formula	space group	case	method	remark	result
CaGa2Br4	C2/m	-	DFT-HSE06	-	computed min. direct gap 2.87 eV; computed electronic band gap E<sub>g</sub> with SOC included 2.85 eV
barium tellurite	Pnma	-	DFT-r2SCAN	-	formation energy relative to the convex hull 0.0 meV/atom; cohesion energy 4.66 eV atom⁻¹; mass density 5.49 g/cm³; ΔE<sub>f</sub> with SOC -2.082 eV atom⁻¹
HgZnS2	Cm	-	PET-MAD-S 1.6 (machine-learned potential)	-	average volume per atom 22.6 Å^3/atom
tetragonal magnesium orthotitanate	-	titanium-on-magnesium antisite defect (TiMg), on the 4a site, fractional coordinates 0, 0.25, 0	r²SCAN with HSE06 band edges	-	zero-phonon line for hole capture in charge state +1 3.79 eV; Franck–Condon shift for hole capture at charge +1 0.87 eV; avg. phonon energy (h⁺ capture at q = +1) 76 meV; Huang–Rhys factor S (lower bound, hole capture, q = +1) 11.4; crossing-point barrier for nonradiative multiphonon hole capture by the center in charge state +1 2.44 eV; E<sub>em</sub> (radiative h⁺ capture, initial charge +1) 2.92 eV
RuWN	P2/m	-	HISS	-	average DOS within approximately ±0.2 eV of the Fermi level 0.353 states/eV per atom
Pb3Zn3WO6(PO4)2	P321	-	DFT-r2SCAN	-	computed VBM–CBM gap 3.61 eV
CdKP	P-6m2	-	DFT-r2SCAN	-	ΔE<sub>f</sub> -0.45 eV atom⁻¹
SnMnBi<sub>2</sub>S<sub>6</sub>	Pnnm	-	r²SCAN+rVV10	-	average volume per atom 22.2 Å^3/atom
AlMg<sub>14</sub>La	Amm2	-	DFT-r2SCAN	-	450 nm reflectance 84 %; 550 nm reflectance 82 %; 633 nm reflectance 82 %; 650 nm reflectance 82 %
ZnPd<sub>9</sub>Nb<sub>2</sub>	P4/mmm	-	DFT-r2SCAN	-	nearest-neighbour bond length d(Nb–Pd) 2.68 Å; nearest-neighbour Pd–Pd distance 2.75 Å; nearest-neighbour bond length d(Pd–Zn) 2.77 Å
La6UO12	R-3	+1.5% biaxial strain in the (0001) plane	DFT-r2SCAN	without LO-TO splitting	maximum zone-center phonon frequency (no LO-TO splitting) 685 cm^-1
Mn<sub>2</sub>CaO<sub>4</sub>	Fddd	-	r²SCAN+U	-	magnetic moment 0.00 μB/atom
Ti2Ni-type PdMg<sub>2</sub>	-	-	DFT-r2SCAN	-	plasma energy ħω_p 4.4 eV; rms electron speed at E<sub>F</sub> 0.60 ×10⁶ m/s; N(E<sub>F</sub>) for both spins 0.37 per eV per atom; EPC constant λ 0.27; transport electron-phonon coupling constant 0.28; energy below which phonons contribute 50% of the transport coupling constant λ<sub>tr</sub> 13 meV
Ba2Bi	I4/mmm	(101) surface, ending in half a plane of Ba over Ba and Bi	r²SCAN+rVV10	-	E<sub>vac</sub> − E<sub>F</sub> 2.27 eV
Ga<sub>2</sub>Mn	P4/mmm	-	DFT-PBEsol	-	intrinsic resistivity at 300 K 28.0 μΩ·cm
Al<sub>3</sub>DySrO<sub>7</sub>	Cmm2	-	DFT-r2SCAN	-	ΔE<sub>f</sub> -3.44 eV atom⁻¹